DFT results

formula; symmetry; case; functional; remark; result
C10H12Cl2O4; P2_1/c; -; r²SCAN+rVV10 shifted to the HSE06 gap; -; "n(0) 1.75; high-frequency relative permittivity 3.05; n at 589 nm 1.81; double refraction at long wavelengths 0.419; birefringence (λ = 589 nm) 0.551; threshold energy for direct absorption of 1 per micrometer 3.52 eV"
K2Cd2PoO6; C2/m; -; r²SCAN; -; theoretical VBM–CBM gap 1.46 eV
Ba3AgSbO6; R-3c; -; r²SCAN; -; "√⟨u_c²⟩ of O at 298 K 0.096 Å; u_rms of O perpendicular to c at 298 K 0.098 Å"
intermetallic Ba2AgAu7; P-4m2; -; r²SCAN; -; "Im ε_inter at ħω = 0.5 eV 26; Im ε_inter at ħω = 0.75 eV 28; Im ε_inter at ħω = 1 eV 46; Im ε_inter at ħω = 1.25 eV 34; Im ε_inter at ħω = 1.5 eV 21; Im ε_inter at ħω = 2 eV 9.1"
intermetallic YMg5Pd; Cmcm; -; r²SCAN; -; "optical reflectivity R at 450 nm 71 %; optical reflectivity R at 550 nm 72 %; optical reflectivity R at 633 nm 73 %; optical reflectivity R at 650 nm 74 %"
glassy Si18La13.7Al2.5Ti1.8O64; -; -; a learned potential; -; "ρ 4.066 g/cc; number density of atoms 68.286 atoms/nm³; mean coordination number (CN) of cations 5.285"
Ac(CN2)F; P2_1/m; -; r²SCAN; -; formation energy -1.93 eV per atom
quartz (SiO2); P3_221; As_{Si}-H_{i} associate; HSE06; As_Si–H_i(+2) is lower with its parts further apart; pair binding energy for p-type limit, E_F = E_v (positive = bound) -1.41 eV
2H-WS2; -; Mo_{W}-V_{W} associate; HSE06; Mo_W–v_W(-3) may not be converged; "(2-/3-) defect level above the top of the valence band 1.40 eV; (2-/3-) defect level below the bottom of the conduction band 0.11 eV"
intermetallic Mn2Sn; I4/mmm; -; HISS; doubtful; lowest q = 0 optical phonon frequency ν_opt (minus sign if imaginary) 116.6 cm^-1
KRhNpSe3 (potassium rhodium neptunium selenide); P2_1/m; -; r²SCAN+rVV10; -; "Rh-projected spin moment magnitude from a calculation with spin-orbit coupling 0.37 Bohr magnetons; Np-projected spin moment magnitude from a calculation with spin-orbit coupling 3.22 Bohr magnetons"
La(CO3)F; P-62m; -; r²SCAN; signs depend on the cell's orientation; piezoelectric coefficient d11 -11.7 pC/N